Crystal	Space group	Method	Result
GaLaSrO4	No. 63	r2SCAN	effective electron mass in the c direction 0.57 m₀; electron effective mass me* along the a direction 0.57 m₀; electron effective mass along the b axis 0.90 m₀
FePrNaH6	No. 156	r2SCAN	electron mass m* in the basal (ab) plane 0.89 m₀; effective electron mass in the c direction 1.5 m₀
Ti5Bi4Sr2O18	No. 1	r2SCAN	electron effective mass me* (3° off the b-axis) 0.76 m₀; me* at 3° from a 0.80 m₀
NbCs2Br2Cl4	No. 139	r2SCAN+rVV10	electron mass m* in the basal (ab) plane 3.2 m₀; effective electron mass in the c direction 2.9 m₀
Nd(HCO2)3	R3m	r2SCAN	electron mass m* in the basal (ab) plane 1.3 m₀; effective electron mass in the c direction 1.6 m₀
Mo2LuRbO8	No. 164	r2SCAN	electron mass m* in the basal (ab) plane 1.3 m₀; effective electron mass in the c direction 5.9 m₀
Fe2Na3S4	No. 62	r2SCAN	electron effective mass me* along the a direction 7.1 m₀; effective electron mass in the c direction 7.5 m₀; electron effective mass along the b axis 27 m₀
FeK3As2	No. 72	r2SCAN+rVV10	effective electron mass in the c direction 1.4 m₀; electron effective mass me* along the a direction 2.3 m₀; electron effective mass along the b axis 27 m₀